Calculated properties

Task: estimate the r2SCAN+rVV10 result for hexagonal magnesium(10-11) on a trigonal AgScSe₂(10-12) substrate (remark: this method failed a lab check: work of separation).
Answer: work of separation 1.04 J/m²

Task: estimate the SevenNet-l3i5 (machine-learned potential) result for Sr2ZnO3 (P-3m1).
Answer: lowest optical phonon at the zone centre (negative if imaginary) -33.06 cm⁻¹

Task: estimate the r2SCAN+rVV10 result for orthorhombic Sr₃ZnAl (Cmcm).
Answer: wavelength (dip in reflectance) 520 nm and reflectance (dip in reflectance) 49 %

Q: What does HSE06 hybrid DFT give for triclinic LiZn₃AlO₈H₈Br₄Cl₂ (P1)?
A: The calculated least direct gap is 2.82 eV and the calculated band gap with spin-orbit coupling is 2.66 eV.

Q: What does r2SCAN+rVV10 and r2SCAN give for orthorhombic K₂AgBi (Cmcm)?
A: The electron Frohlich coupling is 0.716, the electron polaron binding is 9.5 meV, the electron polaron mass is 0.25 m_e, the hole Frohlich coupling is 1.84, the hole polaron binding is 25 meV and the hole polaron mass is 2.1 m_e.

Q: What does DFT (PBEsol) give for tetragonal ZrPtPdZn (I-4m2)?
A: The elastic constant C13 is 161.9 GPa, the elastic constant C33 is 263.8 GPa, the elastic constant C44 is 67.94 GPa, the Drude plasma energy (mean over directions) is 2.101 eV, the Drude plasma energy (in the basal plane) is 2.453 eV and the resistivity times mean free path, ρλ (mean over directions) is 43.29 10⁻¹⁶ Ω m².

Task: estimate the r2SCAN with HSE06 band edges result for a Hᵢ center in monoclinic Sr₃Al₂P₄ (C2/c) (at the chemical potential limit most favorable to the defect).
Answer: formation energy with Fermi level at valence band top (charge +1) 0.32 eV and formation energy with Fermi level at valence band top (charge -1) 3.06 eV

Task: estimate the r2SCAN+rVV10 result for cubic LiGa₃Te₅ (P2₁3).
Answer: magnetic moment 0.00 μB per atom